With r2SCAN fit to orders, Monte Carlo, we obtain for FeGaMnO₄ (Imma) (transition: Curie) a Curie temperature by the fit to orders of 470 K. In the lab, FeGaMnO4 (spinel, Fd-3m) shows a Curie temperature of 223 K. Calculations on GaNb₄S₄Se₄ (F-43m) with r2SCAN yield a mean spins with what they induce (Nb) of 0.21 μB. With r2SCAN, we obtain for MgIrO4 (Pnc2) a volume of 10.7 Å³/atom. With r2SCAN+rVV10 with dielectric-dependent hybrid r2SCAN band edges, we obtain for ZnTe(110) on AgAlTe₂(110), coincidence cell 2 (remark: this method missed its lab check) a valence offset (film less substrate) of -0.10 eV and a conduction offset (film less substrate) of -0.08 eV. With PET-OMat-S+D3(BJ) (machine-learned potential), we obtain for AlB₄N₅ (R3m) (-0.5% biaxial strain in the (0001) plane) a mean lattice thermal conductivity at 300 K of 203.7 W/(m K), a lattice thermal conductivity across the c axis at 300 K of 265.4 W/(m K) and a mean lattice thermal conductivity at 300 K with a single isotope of each element of 248.1 W/(m K). With r2SCAN, we obtain for CaO₄Ta₂ (Cmm2) (temperature: 300) a lattice thermal conductivity in its best direction at 300 K by the Boltzmann equation in r2SCAN of 46.42 W/(m K), a mean lattice thermal conductivity with one isotope of each element at 300 K by the Boltzmann equation in r2SCAN of 34.63 W/(m K), a share of the heat-carrying phonons' scattering that is by four-phonon collisions at 300 K by the Boltzmann equation in r2SCAN of 3.1 %, a free path beyond which half of the heat is carried at 300 K by the Boltzmann equation in r2SCAN of 101.6 nm, a lattice thermal conductivity along a at 300 K by the Boltzmann equation in r2SCAN of 10.94 W/(m K) and a lattice thermal conductivity along b at 300 K by the Boltzmann equation in r2SCAN of 46.42 W/(m K). Calculations on As₂Au₃CsRb₂ (R-3m) with PBEsol yield a volume of 29.7 Å³/atom. With r2SCAN, we obtain for Al₃InPt₄Sr₂ (P-4m2) a reflectance (450 nm) of 59 %, a reflectance (550 nm) of 67 %, a reflectance (633 nm) of 70 % and a reflectance (650 nm) of 70 %. With r2SCAN+rVV10, we obtain for the (10-11) surface of ternary skutterudite Ge3Ir2Se3 (R-3) a work function of 4.80 eV. Calculations on MnNi₄Pd₄ (I4/mmm) with HSE12s yield a computed band gap of 0.00 eV. Calculations on Bi substituting for Sb in double perovskite Ba2YSbO6 (Fm-3m) (1 in 4) with LDA (remark: doubtful: it includes the strain energy of another functional's geometry) yield a substitution energy of 2.72 eV. With r2SCAN, we obtain for CuINi₂O₆ (R3) (remark: doubtful) a volume of 10.7 Å³/atom. With r2SCAN, we obtain for AgAlGeO₄ (I-4) (at 600 K) a median free path (heat carriers) of 3.9 nm, a median speed (heat carriers) of 2.1 km/s and a median lifetime (heat carriers) of 2.2 ps. With PBEsol, we obtain for Al₃GaN₆Y₂ (P4mm) (at 5 GPa) a volume of 10.8 Å³/atom. Calculations on Na₂PaScSe₄ (P2/m) with r2SCAN yield a net moment of 0.00 μB/atom. With r2SCAN+rVV10, we obtain for C₁₆H₃₄N₆O₄S₂ (P-1) an electron density of states mass of 2.3 m_e, an effective density of conduction states at 300 K of 8.5e+19 per cm³, a distance to the next conduction band of 0.36 eV, a hole mass of 5.1 m_e, a hole density of states mass of 6.3 m_e and an effective density of valence states at 300 K of 4e+20 per cm³. Calculations on Al incorporated on the B sublattice in B₂F₈Sr (C2/m) (1 in 8) with r2SCAN+D3(BJ)-ATM yield a substitution energy of -1.98 eV. Calculations on pyrochlore terbium stannate with r2SCAN (remark: 4f levels left out) yield a gap slope with pressure of 38.4 meV/GPa, a computed gap slope with log volume of -7.28 eV, a computed least direct gap slope with log volume of -7.28 eV and a hydrostatic bulk modulus of 189 GPa. Calculations on LiPdPt6 (Fm-3m) with r2SCAN yield a volume of 14.7 Å³/atom. Calculations on AuGa (Cmcm) with r2SCAN yield a states at the Fermi level of 0.30 per eV per atom. With r2SCAN, we obtain for As₃Pd₄Sr₂Zn (P-4m2) a field gradient Vzz (Sr) of 0.55 ×10²¹ V/m², a field gradient's asymmetry (Sr) of 0.13, a quadrupole coupling size (Sr) of 4.03 MHz, a highest NQR line (Sr) of 0.671 MHz, a field gradient Vzz (Zn) of 2.51 ×10²¹ V/m² and a field gradient's asymmetry (Zn) of 0.00. Calculations on Cd₂Pb₃S₅ (I4/mmm) with HSE06 yield a computed band gap of 1.17 eV. With r2SCAN+U, we obtain for FeNbO4 (I-4m2) an electrons per atom (filled shells, Fe 3d) of 5.6, a band centre from the valence band top (filled shells, Fe 3d) of -5.43 eV, an electrons per atom (filled shells, Nb 4d) of 2.5, a band centre from the valence band top (filled shells, Nb 4d) of -4.23 eV, an electrons per atom (filled shells, O 2p) of 5.0 and a band centre from the valence band top (filled shells, O 2p) of -2.69 eV. With HSE06, we obtain for Ba₅Zn₆ (P-6m2) an energy of formation of -0.14 eV/atom.